Simulation summary

BiPd5 (space group #67) / r²SCAN / formation energy relative to the convex hull: 10 meV atom⁻¹ / cohesive energy: 3.98 eV per atom / density of states at the Fermi level: 0.56 per eV per atom / unrenormalized Sommerfeld coefficient γ0: 7.92 mJ/(mol K²) / mass per unit volume: 12.52 g/cm³ / heat of formation with spin-orbit effects included: -0.146 eV per atom
Co3Mn8Nb (space group #156) / PBEsol+DMFT / linear specific heat coefficient γ: 96.66 mJ/(mol K²)
NiBa2C2 (space group #164) / r²SCAN / formation energy relative to the convex hull: 0.0 meV atom⁻¹ / cohesive energy: 4.93 eV per atom / density of states at the Fermi level: 0.46 per eV per atom / unrenormalized Sommerfeld coefficient γ0: 5.40 mJ/(mol K²) / mass per unit volume: 5.20 g/cm³
CrFe2Ni9 (space group P4/mmm) / r²SCAN / formation energy relative to the convex hull: 11 meV atom⁻¹ / cohesive energy: 4.64 eV per atom / density of states at the Fermi level: 0.79 per eV per atom / unrenormalized Sommerfeld coefficient γ0: 22.3 mJ/(mol K²) / mass per unit volume: 8.75 g/cm³
InSr3P (space group #12) / r²SCAN+rVV10 / formation energy relative to the convex hull: 70 meV atom⁻¹ / cohesive energy: 3.22 eV per atom / density of states at the Fermi level: 0.33 per eV per atom / unrenormalized Sommerfeld coefficient γ0: 3.90 mJ/(mol K²) / mass per unit volume: 3.69 g/cm³
CrNi2 (space group C2/m) / r²SCAN / formation energy relative to the convex hull: 60 meV atom⁻¹ / cohesive energy: 4.20 eV per atom / density of states at the Fermi level: 1.13 per eV per atom / unrenormalized Sommerfeld coefficient γ0: 8.01 mJ/(mol K²) / mass per unit volume: 8.36 g/cm³
InCa2Ge (space group #38) / r²SCAN / formation energy relative to the convex hull: 18 meV atom⁻¹ / cohesive energy: 3.28 eV per atom / density of states at the Fermi level: 0.23 per eV per atom / unrenormalized Sommerfeld coefficient γ0: 2.16 mJ/(mol K²) / mass per unit volume: 3.99 g/cm³
Pt4Fe3Nb2 (space group #12) / r²SCAN / formation energy relative to the convex hull: 72 meV atom⁻¹ / cohesive energy: 5.96 eV per atom / density of states at the Fermi level: 0.60 per eV per atom / unrenormalized Sommerfeld coefficient γ0: 12.60 mJ/(mol K²) / mass per unit volume: 14.17 g/cm³ / heat of formation with spin-orbit effects included: -0.442 eV per atom
ZnNiBa2 (space group #194), double counting: fixed, bands: r2scan, kelvin: 600 / r²SCAN+DMFT at 600 K with a fixed double counting / magnetic-ion character at the poorer band edge in DMFT, set to 0 if gapless or if a wide band determines the gap: 0.00 % / electronic heat capacity coefficient by DMFT: 5.56 mJ/(mol K²)
IrTi4Hf (space group #12) / r²SCAN / formation energy relative to the convex hull: 19 meV atom⁻¹ / cohesive energy: 5.78 eV per atom / density of states at the Fermi level: 0.81 per eV per atom / unrenormalized Sommerfeld coefficient γ0: 11.46 mJ/(mol K²) / mass per unit volume: 9.09 g/cm³ / heat of formation with spin-orbit effects included: -0.413 eV per atom
AgNiF3 (space group Pnma) / r²SCAN+U / phonon entropy Sph(50 K): 16.5 J/(mol K) / phonon entropy Sph(100 K): 48.5 J/(mol K) / phonon entropy Sph(200 K): 105.0 J/(mol K) / phonon entropy Sph(298 K): 147.0 J/(mol K) / phonon entropy Sph(600 K): 228.5 J/(mol K) / phonon entropy Sph(1000 K): 291.0 J/(mol K)
CuPd10Mg6 (space group #162) / r²SCAN / formation energy relative to the convex hull: 104 meV atom⁻¹ / cohesive energy: 3.74 eV per atom / density of states at the Fermi level: 0.30 per eV per atom / unrenormalized Sommerfeld coefficient γ0: 12.1 mJ/(mol K²) / mass per unit volume: 8.02 g/cm³
CuGdAs2 (space group #129) / r²SCAN / formation energy relative to the convex hull: 0.0 meV atom⁻¹ / cohesive energy: 4.33 eV per atom / density of states at the Fermi level: 0.22 per eV per atom / unrenormalized Sommerfeld coefficient γ0: 2.04 mJ/(mol K²) / mass per unit volume: 8.09 g/cm³
skutterudite-type NiSb3 / r²SCAN / formation energy relative to the convex hull: 15 meV atom⁻¹ / cohesive energy: 3.20 eV per atom / density of states at the Fermi level: 0.63 per eV per atom / unrenormalized Sommerfeld coefficient γ0: 5.88 mJ/(mol K²) / mass per unit volume: 7.26 g/cm³ / heat of formation with spin-orbit effects included: -0.126 eV per atom
Zn2MnSbO6 (space group P1) / r²SCAN+U / phonon entropy Sph(50 K): 11 J/(mol K) / phonon entropy Sph(100 K): 45 J/(mol K) / phonon entropy Sph(200 K): 123 J/(mol K) / phonon entropy Sph(298 K): 192 J/(mol K) / phonon entropy Sph(600 K): 342 J/(mol K) / phonon entropy Sph(1000 K): 464 J/(mol K)
T′-lanthanum cuprate (La2CuO4) (space group #139) / PBEsol+DMFT / linear specific heat coefficient γ: 2.688 mJ/(mol K²)